Calculated properties

| Formula | Space group | Method | Remark | Result |
|---|---|---|---|---|
| tungsten(IV) selenide | No. 187 | r2SCAN + spin-orbit coupling | The undoped crystal's own electrons and holes change the coefficient by 10 μV/K or more up to 10¹⁸ per cm³ at 900 K, and the second set's often at heavier doping and lower temperature too. Those values hang on the gap, and on giving electrons and holes the same relaxation time. r2SCAN usually makes a gap too narrow. HSE06 gives these bands a gap of 1.42 eV | thermoelectric power of the undoped crystal at 900 K with density-of-states scattering 163 μV/K |
| Ag$_4$HfTe$_4$ | No. 121 | r2SCAN + spin-orbit coupling | - | thermoelectric power of the undoped crystal at 900 K with density-of-states scattering 290 μV/K |
| BiInS$_3$ | No. 11 | r2SCAN + spin-orbit coupling | The undoped crystal's own electrons and holes change the coefficient by 10 μV/K or more up to 10¹⁸ per cm³ at 900 K, and the second set's often at heavier doping and lower temperature too. Those values hang on the gap, and on giving electrons and holes the same relaxation time. r2SCAN usually makes a gap too narrow. HSE06 gives these bands a gap of 1.39 eV | thermoelectric power of the undoped crystal at 600 K with density-of-states scattering -864 μV/K; thermoelectric power of the undoped crystal at 900 K with density-of-states scattering -553 μV/K |
| SrSnS2 | Cm | r2SCAN + spin-orbit coupling | The undoped crystal's own electrons and holes change the coefficient by 10 μV/K or more up to 10¹⁸ per cm³ at 900 K, and the second set's often at heavier doping and lower temperature too. Those values hang on the gap, and on giving electrons and holes the same relaxation time. r2SCAN usually makes a gap too narrow. HSE06 gives these bands a gap of 0.82 eV | thermoelectric power of the undoped crystal at room temperature with density-of-states scattering 251 μV/K; thermoelectric power of the undoped crystal at 600 K with density-of-states scattering 120 μV/K; thermoelectric power of the undoped crystal at 900 K with density-of-states scattering 54 μV/K |
| Cs$_2$Te$_3$ | No. 36 | HSE06 + spin-orbit coupling | - | thermoelectric power of the undoped crystal at 600 K with density-of-states scattering -909 μV/K; thermoelectric power of the undoped crystal at 900 K with density-of-states scattering -616 μV/K |
| ScGeSe$_3$ | No. 36 | r2SCAN + spin-orbit coupling | The undoped crystal's own electrons and holes change the coefficient by 10 μV/K or more up to 10²¹ per cm³ at 300 K, up to 10²¹ at 600 K and up to 10²¹ at 900 K, and the second set's often at heavier doping and lower temperature too. Those values, of which some even have their sign reversed, hang on the overlap, and on giving electrons and holes the same relaxation time. r2SCAN can close a real gap. HSE06 gives these bands no gap | thermoelectric power of the undoped crystal at room temperature with density-of-states scattering -2 μV/K; thermoelectric power of the undoped crystal at 600 K with density-of-states scattering -8 μV/K; thermoelectric power of the undoped crystal at 900 K with density-of-states scattering -13 μV/K |
| SrGa$_2$As$_2$ | No. 10 | HSE06 + spin-orbit coupling | - | thermoelectric power of the undoped crystal at 600 K with density-of-states scattering -611 μV/K; thermoelectric power of the undoped crystal at 900 K with density-of-states scattering -342 μV/K |
| AgPdO$_2$ | No. 10 | r2SCAN + spin-orbit coupling | The undoped crystal's own electrons and holes change the coefficient by 10 μV/K or more up to 10¹⁸ per cm³ at 300 K, up to 10²⁰ at 600 K and up to 10²¹ at 900 K, and the second set's often at heavier doping and lower temperature too. Those values, of which some even have their sign reversed, hang on the gap, and on giving electrons and holes the same relaxation time. r2SCAN usually makes a gap too narrow. HSE06 gives these bands a gap of 1.23 eV | thermoelectric power of the undoped crystal at room temperature with density-of-states scattering -293 μV/K; thermoelectric power of the undoped crystal at 600 K with density-of-states scattering -215 μV/K; thermoelectric power of the undoped crystal at 900 K with density-of-states scattering -178 μV/K |
| hexagonal WSi2 | P6222 | r2SCAN + spin-orbit coupling | The undoped crystal's own electrons and holes change the coefficient by 10 μV/K or more up to 10¹⁹ per cm³ at 300 K, up to 10²⁰ at 600 K and up to 10²⁰ at 900 K, and the second set's often at heavier doping and lower temperature too. Those values, of which some even have their sign reversed, hang on the gap, and on giving electrons and holes the same relaxation time. HSE06 gives these bands a gap of 0.41 eV | thermoelectric power of the undoped crystal at room temperature with density-of-states scattering -65 μV/K; thermoelectric power of the undoped crystal at 600 K with density-of-states scattering -16 μV/K; thermoelectric power of the undoped crystal at 900 K with density-of-states scattering 22 μV/K |
| AgInGeSe4 | I-4 | r2SCAN + spin-orbit coupling | - | thermoelectric power of the undoped crystal at 900 K with density-of-states scattering -753 μV/K |
| Bi$_3$SbS$_6$ | No. 11 | r2SCAN + spin-orbit coupling | The undoped crystal's own electrons and holes change the coefficient by 10 μV/K or more up to 10¹⁹ per cm³ at 900 K, and the second set's often at heavier doping and lower temperature too. Those values, of which some even have their sign reversed, hang on the gap, and on giving electrons and holes the same relaxation time. r2SCAN usually makes a gap too narrow. HSE06 gives these bands a gap of 1.19 eV | thermoelectric power of the undoped crystal at 600 K with density-of-states scattering -736 μV/K; thermoelectric power of the undoped crystal at 900 K with density-of-states scattering -495 μV/K |
| ordered Hg$_{0.5}$Zn$_{0.5}$S | No. 8 | HSE06 + spin-orbit coupling | - | thermoelectric power of the undoped crystal at 900 K with density-of-states scattering -846 μV/K |